According to r2SCAN meta-GGA, InAs (space group No. 136) has a cell volume V of 240.4 Å³ and a number of formula units Z of 4.

At the DFT (PBE) level, ordered AgCl0.5Br0.5 (space group No. 123) shows a volume of the unit cell of 86.73 Å³ and a number of atoms in the cell of 4.

At the DFT (PBEsol) level, CoS (space group No. 131) shows a volume of the conventional unit cell (Z = 2) of 55.41 Å³.

At the rev-vdW-DF2 level, Hf3TiN4 (space group No. 123) shows a unit cell volume of 88.75 Å³ and a number of formula units Z of 1.

At the r2SCAN meta-GGA level, Al2ScPd2 (space group C2/m) shows a cell volume of 168.1 Å³ and a number of atoms in the cell of 10.

At the r2SCAN meta-GGA level, PbSnSeTe (space group No. 99) shows a volume of the conventional unit cell (8 atoms) of 252.9 Å³.

According to DFT (PBE), HfMoN2 (space group No. 187) has a unit cell volume of 43.48 Å³ and a number of formula units Z of 1.

At the r2SCAN meta-GGA level, TlAlPAs (space group No. 156) shows a unit cell volume of 301.4 Å³ and a number of atoms in the cell of 12.

According to r²SCAN+rVV10, Ta2NiSe (space group No. 129) has a unit cell volume (8 atoms) of 134.9 Å³.

At the DFT (PBEsol) level, TiAu2 (space group P2/m) shows a unit cell volume of 100.4 Å³ and a number of formula units Z of 2.

According to AM05, BaAu3Si (space group No. 221) has a unit-cell volume of 118.7 Å³, a number of formula units Z of 1 and a volume per atom of 23.73 Å³.

According to r2SCAN meta-GGA, MgSi2C2 (space group No. 187) has a unit cell volume (Z = 1) of 56.95 Å³.

According to r2SCAN meta-GGA, RuIrSn6 (space group C2221) has a unit cell volume (Z = 4) of 701.8 Å³.

At the PET-OMat-S (machine-learned potential) level, La7YO12 (space group No. 6) shows a conventional cell volume (Z = 1) of 315.3 Å³.

At the r2SCAN meta-GGA level, CsRh2Al9 (space group No. 191) shows a volume of the conventional unit cell of 234.5 Å³ and a number of formula units Z of 1.

At the PET-OMAD-S (machine-learned potential) level, ilmenite MgTiO3 shows a volume of the conventional unit cell (hexagonal axes, 30 atoms) of 305.8 Å³.

According to r2SCAN meta-GGA, Ba3Sr3Lu2Ir2O12 (space group No. 155) has a volume of the unit cell (hexagonal axes) of 1001 Å³, a number of atoms in the cell of 66 and a volume per atom of 15.16 Å³.

At the AM05 level, LaNi4Si (space group No. 65) shows a unit cell volume of 165.8 Å³ and a number of atoms in the cell of 12.

According to DFT-LDA, AlGeP (space group No. 156) has a volume of the conventional unit cell of 125.4 Å³ and a number of formula units Z of 2.

According to rMS-RPBEl, Cs2Rb2AuIBr2 (space group No. 65) has a conventional cell volume of 890.3 Å³ and a number of atoms in the cell of 16.

At the DFT (PBE) level, BiSb3Zr4O14 (space group No. 166) shows a volume of the conventional unit cell (hexagonal axes) of 920.0 Å³ and a number of formula units Z of 3.

According to r2SCAN meta-GGA, CuN2I (space group Pmn21) has a unit-cell volume of 206.4 Å³ and a number of formula units Z of 2.

At the r²SCAN+D4 level, Cd(C5H3O2N2)(N3) (space group No. 14) shows a cell volume (Z = 4) of 750.7 Å³.

At the r²SCAN+rVV10 level, Ba3Th2Ge3 (space group No. 193) shows a volume of the unit cell (Z = 2) of 512.0 Å³.

According to r²SCAN+rVV10, CaTaN2 (space group No. 166) has a unit cell volume (hexagonal axes) of 143.2 Å³ and a number of atoms in the cell of 12.

At the r2SCAN meta-GGA level, Y4CuS3 (space group No. 139) shows a unit cell volume (16 atoms) of 346.7 Å³ and a volume per atom of 21.67 Å³.

At the HSE06 hybrid DFT level, HgAlGaSe2Te2 (space group C2) shows a unit cell volume of 413.9 Å³ and a number of atoms in the cell of 14.

According to r2SCAN meta-GGA, Y5Fe2Zn (space group I4/mcm) has a cell volume of 801.6 Å³, a number of atoms in the cell of 32 and a volume per atom of 25.05 Å³.

At the r2SCAN meta-GGA level, Cs2AgRhCl6 (space group No. 164) shows a unit cell volume (10 atoms) of 295.2 Å³.

According to AM05, SrNb2Au2 (space group I4/mmm) has a cell volume V of 214.4 Å³ and a number of formula units Z of 2.

At the r2SCAN meta-GGA level, SrCeBiAuO6 (space group P2/m) shows a unit-cell volume of 296.6 Å³, a number of atoms in the cell of 20 and a volume per atom of 14.83 Å³.

According to DFT-LDA, ScInO3 (space group No. 8) has a volume of the unit cell of 243.6 Å³ and a number of formula units Z of 4.